Cr4VTe8 (No. 164)
functional: r2SCAN+rVV10
net spin moment: 1.04 Bohr magnetons per atom